We ran DFT (r2SCAN) on Hf2Ta2N5 (C2/m) and found that its total magnetic moment is 0.00 μB per formula unit.

We ran DFT (r2SCAN) on rhombohedral lanthanum aluminum oxide (No. 167) and found that its total magnetic moment is 0.00 μB per formula unit.

We ran hybrid DFT (HSE06) on stannite Cu2MnSnSe4 (I-42m) (remark: other calculations of this phase find no net moment) and found that its total magnetic moment is 5.00 μB per formula unit.

When CeFe4B4 (P4_2/n) is calculated with DFT (r2SCAN), the total magnetic moment is 0.00 μB per formula unit.